compound & space group & functional & result \\
\hline
NbTaHfC3 & P3m1, #156 & DFT-r2SCAN & cell volume V 69.47 Å³; number of formula units Z 1; volume per atom 11.58 Å³ \\
LaCuAl2Ga & Fmm2 & HISS & conventional cell volume (Z = 4) 386.6 Å³ \\
PbNb5 & Cmmm, #65 & PET-OMat-S (machine-learned potential) & unit cell volume 230.1 Å³; number of atoms in the cell 12 \\
G-phase Ni16Mg6Ge7 & - & DFT-PBE & volume of the unit cell (Z = 4) 1534 Å³ \\
diarsenic triselenide & C2/m, #12 & rev-vdW-DF2 & unit cell volume 479.9 Å³; number of atoms in the cell 20; volume per atom 23.99 Å³ \\
GaPt2Ca2 & C2/m, #12 & MACE-MPA-0 (machine-learned potential) & unit cell volume 216.5 Å³; number of formula units Z 2 \\
ordered Hf0.5Zr0.5O2 & I41/a, #88 & DFT (LDA) & cell volume V 256.5 Å³; number of atoms in the cell 24 \\
RhInF6 & R-3, #148 & WC & volume of the conventional unit cell (hexagonal axes) 319.2 Å³; number of formula units Z 3; volume per atom 13.30 Å³ \\